crystal, space group, functional, reflectance (450 nm) [%], reflectance (550 nm) [%], reflectance (633 nm) [%], reflectance (650 nm) [%]
Ca2PtCuN, "P4/mmm, no. 123", r2SCAN meta-GGA, 52, 53, 51, 51
Nb3CuC, "Cmcm, no. 63", r2SCAN meta-GGA, 48, 55, 58, 58
Mg2Ir5B2P, "P4/mbm, no. 127", r2SCAN meta-GGA, 47, 46, 45, 45
LaAuIn, "P-62m, no. 189", r2SCAN meta-GGA, 53, 59, 60, 59
La2Pd3Cu2, Cmcm, r2SCAN meta-GGA, 46, 48, 51, 52
NaGdRhH6, F-43m, r2SCAN meta-GGA, 9, 9, 21, 22
CaRhSn, "P4/nmm, no. 129", r2SCAN meta-GGA, 45, 47, 51, 52
La4YTe5, "I4/mmm, no. 139", r2SCAN+rVV10, 13, 19, 26, 27
Ba2PdAg3Bi4, "P-4m2, no. 115", r2SCAN+rVV10, 48, 43, 40, 40
KPt5Ge2, "Immm, no. 71", r2SCAN meta-GGA, 58, 55, 57, 57
AuBiSb, P213, r2SCAN+rVV10, 66, 64, 67, 68
Ti4AlCN2, "P6_3/mmc, no. 194", r2SCAN meta-GGA, 47, 57, 54, 54
HfZrAs, "P-62m, no. 189", r2SCAN meta-GGA, 50, 65, 66, 65
Y2AgSi3, "Fmmm, no. 69", r2SCAN meta-GGA, 44, 52, 53, 53
Ti2InC, "R-3m, no. 166", r2SCAN meta-GGA, 50, 52, 52, 53
Mg6PtAg5, "Cmmm, no. 65", r2SCAN meta-GGA, 77, 72, 73, 73
Sc4Ru2RhGa, "R-3m, no. 166", r2SCAN meta-GGA, 38, 43, 50, 52
La2NiAu2, "C2/m, no. 12", r2SCAN meta-GGA, 53, 54, 56, 56
SrIrGe2, Cmcm, r2SCAN meta-GGA, 35, 41, 44, 44
SrPtAl, P4/nmm, r2SCAN meta-GGA, 58, 65, 66, 66
Sr2Rh5Ga4, "Fmmm, no. 69", r2SCAN meta-GGA, 47, 51, 54, 55
Sc2ZrAl5, I4/mmm, r2SCAN meta-GGA, 54, 60, 62, 62
Ag2AuZn2, "Immm, no. 71", r2SCAN meta-GGA, 69, 71, 75, 77
BaZnAsO, "P-3m1, no. 164", r2SCAN meta-GGA, 27, 25, 26, 26